{"formula": "La6RhIr", "sg": "P-31c", "xc": "DFT-r2SCAN", "reflectance (450 nm) [%]": 49, "reflectance (550 nm) [%]": 54, "reflectance (633 nm) [%]": 58, "reflectance (650 nm) [%]": 59}
{"formula": "SrAu9Al2", "sg": "I41/amd", "xc": "DFT-r2SCAN", "states at the Fermi level per eV per atom of its element (Sr 4d)": 0.46, "states at the Fermi level per eV per atom of its element (Au 5d)": 0.099, "states at the Fermi level per eV per atom of its element (Al 3p)": 0.51}
{"formula": "alpha-V2O5", "sg": "Pmmn", "case": "interstitial Li, in the growth that favours it most", "xc": "r2SCAN+rVV10 with HSE06 band edges", "remark": "further charges may be stable", "formation energy with Fermi level in mid gap [eV]": -0.58}
{"formula": "MgMoO4 (magnesium molybdate)", "sg": "Cmcm", "case": "T/K = 600", "xc": "DFT-r2SCAN", "lattice thermal conductivity (a) [W/(m K)]": 4.7, "lattice thermal conductivity (b) [W/(m K)]": 3.6, "lattice thermal conductivity (c) [W/(m K)]": 3.4}
{"formula": "monoclinic RbTaO3", "sg": "C2/m", "case": "V on Ta's site, site 4i at 0.26 0 0.7", "xc": "r2SCAN with HSE06 band edges", "remark": "further charges may be stable", "emission width at 300 K (hole capture at charge -1) [eV]": 0.70}
{"formula": "Hf2FePtSb2", "sg": "I-42d", "xc": "DFT-HSE06", "electronic permittivity": 15.7, "refractive index": 3.97, "birefringence": 0.039, "reflectance below the gap": 0.357, "electronic polarisability [Å³ per formula unit]": 23.6}
{"formula": "La2Zn2Si", "sg": "C2/m", "xc": "DFT-r2SCAN", "plasma frequency [eV]": 2.26, "rms Fermi velocity [×10⁵ m/s]": 2.56, "resistivity times mean free path [×10⁻¹⁶ Ω m²]": 27.0, "lowest plasma frequency [eV]": 2.03, "highest plasma frequency [eV]": 2.49, "resistivity times mean free path along best axis [×10⁻¹⁶ Ω m²]": 22.6}
{"formula": "ordered CdTe0.25Se0.75", "sg": "R3m", "xc": "r2SCAN+rVV10", "remark": "without LO-TO splitting", "highest zone-center phonon frequency [cm-1]": 197}
{"formula": "C6I2F4", "sg": "P21/c", "xc": "r2SCAN+rVV10", "energy above hull [meV/atom]": 348, "cohesive energy [eV/atom]": 4.89, "density [g/cm³]": 3.36, "formation energy with spin-orbit coupling [eV/atom]": -0.498}
{"formula": "Rb2CuVS4", "sg": "Fddd", "xc": "r2SCAN+rVV10", "field gradient Vzz (S) [×10²¹ V/m²]": -3.39, "field gradient's asymmetry (S)": 0.92, "quadrupole coupling size (S) [MHz]": 5.69, "highest NQR line (S) [MHz]": 3.22}
{"formula": "NiAlAsSe", "sg": "R-3m", "xc": "r2SCAN+rVV10", "volume [Å³/atom]": 18.7}
{"formula": "ZnCl2", "sg": "I-42d", "xc": "r2SCAN and r2SCAN+rVV10", "electronic permittivity": 3.00, "ionic permittivity": 2.24, "refractive index": 1.73, "birefringence": 0.033, "reflectance below the gap": 0.072, "electronic polarisability [Å³ per formula unit]": 6.87, "experiment": "refractive index = 1.687 (α, at 589 nm, lower of two principal indices)"}